GGA-PBE gives Ca3TlN (Pm-3m) a cell volume V (5 atoms) of 121.1 Å³.
r²SCAN predicts that CoPd3Ge2Si2 (Pm) has a volume of the conventional unit cell of 116.5 Å³, a number of formula units Z of 1 and a volume per atom of 14.56 Å³.
SevenNet-0 (machine-learned potential) gives IrTi (Pm-3m) a unit cell volume (Z = 1) of 30.42 Å³ and a volume per atom of 15.21 Å³.
PET-OMat-S (machine-learned potential) gives Tl₂CuAgSe₄ (I4̄2m) a volume of the conventional unit cell of 453.5 Å³ and a number of atoms in the cell of 16.
r²SCAN predicts that MoNbF₈ (Cmmm) has a unit cell volume of 253.4 Å³ and a number of formula units Z of 2.
vdW-DF3-opt1 gives D022 Pd₃Nb (I4/mmm) a unit cell volume (8 atoms) of 121.3 Å³ and a volume per atom of 15.17 Å³.
PET-MAD-S 1.6 (machine-learned potential) gives CSi₅ (P3m1) a cell volume V (6 atoms) of 99.97 Å³.
PBE+D3(BJ) predicts that Al₂AsP (R3̄m) has a cell volume (hexagonal axes) of 202.0 Å³ and a number of formula units Z of 3.
r2SCAN+rVV10 predicts that AuKBr₃Cl (P1̄) has a volume of the conventional unit cell (12 atoms) of 357.1 Å³ and a volume per atom of 29.76 Å³.
PET-OMat-S (machine-learned potential) gives Ta₂ZrC₃ (P3̄m1) a unit-cell volume (6 atoms) of 70.56 Å³.
MACE-MPA-0 (machine-learned potential) gives Ti4CuAl (P4/mmm) a cell volume V (6 atoms) of 96.16 Å³.
r²SCAN predicts that Ni₂NaSe₂ (I4/mmm) has a volume of the unit cell of 184.0 Å³ and a number of atoms in the cell of 10.
r²SCAN gives Sn₄CoLa₂ (Amm2) a unit cell volume (14 atoms) of 371.7 Å³.
PBE+U gives CsRb2MnF7 (P4/mbm) a conventional cell volume (22 atoms) of 420.4 Å³.
HSE06+D3(BJ) predicts that H₂InBr₅ (P1) has a volume of the unit cell (Z = 1) of 224.5 Å³.
r²SCAN predicts that PtMg (P4/mmm) has a volume of the conventional unit cell of 31.00 Å³ and a number of atoms in the cell of 2.